crystal	space group	theory	unit cell volume (12 atoms) [Å³]
SbTeI	C2/m	optB86b-vdW	423.5